Calculations on orthorhombic SnIn$_{14}$Sb (space group Amm2) with r²SCAN yield an average Bader volume of In of 26.5 Å³, an average Bader volume of Sn of 28.8 Å³ and an average Bader volume of Sb of 32.3 Å³.

With r²SCAN, we obtain for NaTaSeS (space group P63mc) an average Bader volume of Na of 8.9 Å³, an average Bader volume of Ta of 14.4 Å³, an average Bader volume of Se of 27.3 Å³ and an average Bader volume of S of 24.9 Å³.

Calculations on orthorhombic Cr$_{3}$Mo$_{13}$ (space group Amm2) with r²SCAN yield an average Bader volume of Mo of 15.8 Å³ and an average Bader volume of Cr of 12.2 Å³.

With r²SCAN, we obtain for tetragonal Ir$_{4}$ZrSr$_{2}$Ge$_{3}$ (space group P$\bar{4}$m2) an average Bader volume of Sr of 17.2 Å³, an average Bader volume of Zr of 14.3 Å³, an average Bader volume of Ir of 24.4 Å³ and an average Bader volume of Ge of 16.6 Å³.

With r²SCAN, we obtain for rhombohedral AuNi$_{3}$Ge$_{6}$ (space group R$\bar{3}$m) an average Bader volume of Ni of 12.4 Å³, an average Bader volume of Au of 22.2 Å³ and an average Bader volume of Ge of 16.2 Å³.

Calculations on triclinic CuRb$_{3}$O$_{3}$ (space group P$\bar{1}$) with r²SCAN yield an average Bader volume of Rb of 25.0 Å³, an average Bader volume of Cu of 12.2 Å³ and an average Bader volume of O of 16.0 Å³.

Calculations on Ga3Al2P3S3 (space group Pmm2) with r²SCAN yield an average Bader volume of Ga of 14.3 Å³, an average Bader volume of Al of 5.6 Å³, an average Bader volume of P of 26.9 Å³ and an average Bader volume of S of 32.8 Å³.

Calculations on Na2AgSnCl6 (space group R3) with r²SCAN+rVV10 yield an average Bader volume of Na of 9.4 Å³, an average Bader volume of Ag of 18.6 Å³, an average Bader volume of Sn of 17.1 Å³ and an average Bader volume of Cl of 31.9 Å³.

Calculations on tetragonal CeOCl (space group P4/nmm) with r²SCAN+U yield an average Bader volume of Ce of 18.3 Å³, an average Bader volume of O of 12.6 Å³ and an average Bader volume of Cl of 26.4 Å³.

Calculations on monoclinic NiCl$_{6}$F$_{2}$ (space group C2/m) with r²SCAN+U+rVV10 yield an average Bader volume of Ni of 8.7 Å³, an average Bader volume of Cl of 23.3 Å³ and an average Bader volume of F of 14.0 Å³.

With r²SCAN, we obtain for hexagonal Al$_{7}$Mn$_{5}$Sc$_{6}$ (space group P6$_{3}$/mcm) an average Bader volume of Sc of 12.6 Å³, an average Bader volume of Mn of 21.2 Å³ and an average Bader volume of Al of 19.4 Å³.

With r²SCAN, we obtain for cubic Pt$_{4}$CaBa (space group F$\bar{4}$3m) an average Bader volume of Ba of 21.6 Å³, an average Bader volume of Ca of 13.1 Å³ and an average Bader volume of Pt of 21.4 Å³.

Calculations on Pa2Se4Br (space group Ima2) with r²SCAN+rVV10 yield an average Bader volume of Pa of 20.4 Å³, an average Bader volume of Se of 31.2 Å³ and an average Bader volume of Br of 32.6 Å³.

Calculations on ScFeZn4 (space group F-43m) with r²SCAN yield an average Bader volume of Sc of 11.3 Å³, an average Bader volume of Fe of 16.6 Å³ and an average Bader volume of Zn of 15.1 Å³.

Calculations on CsB3S5 (space group P212121) with r²SCAN yield an average Bader volume of Cs of 40.5 Å³, an average Bader volume of B of 4.2 Å³ and an average Bader volume of S of 31.0 Å³.

With r²SCAN+rVV10, we obtain for orthorhombic LaTe$_{2}$ (space group Immm) an average Bader volume of La of 23.0 Å³ and an average Bader volume of Te of 41.5 Å³.

Calculations on cubic PdRhAs (space group F$\bar{4}$3m) with r²SCAN yield an average Bader volume of Rh of 17.1 Å³, an average Bader volume of Pd of 16.7 Å³ and an average Bader volume of As of 14.2 Å³.

With r²SCAN, we obtain for trigonal GaCr$_{8}$Ta$_{3}$ (space group P3m1) an average Bader volume of Ta of 15.2 Å³, an average Bader volume of Cr of 12.5 Å³ and an average Bader volume of Ga of 14.7 Å³.

Calculations on orthorhombic CdTl$_{2}$LiBr$_{5}$ (space group Cmc2$_{1}$) with r²SCAN+rVV10 yield an average Bader volume of Li of 3.8 Å³, an average Bader volume of Tl of 30.7 Å³, an average Bader volume of Cd of 17.4 Å³ and an average Bader volume of Br of 36.6 Å³.

Calculations on monoclinic C$_{7}$H$_{5}$O$_{2}$Cl (space group P2$_{1}$) with r²SCAN+rVV10 yield an average Bader volume of C of 9.4 Å³, an average Bader volume of H of 5.1 Å³, an average Bader volume of O of 17.3 Å³ and an average Bader volume of Cl of 28.4 Å³.

With r²SCAN, we obtain for hexagonal GaV$_{4}$C$_{2}$S (space group P$\bar{6}$m2) an average Bader volume of V of 8.8 Å³, an average Bader volume of Ga of 18.7 Å³, an average Bader volume of C of 10.9 Å³ and an average Bader volume of S of 16.1 Å³.

Calculations on tetragonal MnTa$_{2}$B$_{2}$ (space group P4/mbm) with r²SCAN yield an average Bader volume of Ta of 12.2 Å³, an average Bader volume of Mn of 11.3 Å³ and an average Bader volume of B of 10.1 Å³.

With r²SCAN, we obtain for TlInGeF6 (space group P3m1) an average Bader volume of Tl of 27.6 Å³, an average Bader volume of In of 26.3 Å³, an average Bader volume of Ge of 5.5 Å³ and an average Bader volume of F of 14.2 Å³.

With r²SCAN+rVV10, we obtain for triclinic C$_{21}$H$_{10}$BrClMnNO$_{4}$ (space group P$\bar{1}$) an average Bader volume of Cl of 30.3 Å³.